DFT results

EuPdGa<sub>2</sub> (space group Cmcm) / r²SCAN / unit-cell volume 324.3 Å³ / number of atoms in the cell 16 / volume per atom 20.27 Å³
BaCe2PdS5 (space group I4/mcm) / r²SCAN / unit-cell volume 824.8 Å³ / number of formula units Z 4
HfWS<sub>5</sub> (space group I4mm) / PBE / unit-cell volume (14 atoms) 490.5 Å³
LuTaS<sub>2</sub>Se<sub>2</sub> (space group Pm) / PBE+D3(BJ) / unit-cell volume 135.7 Å³ / number of atoms in the cell 6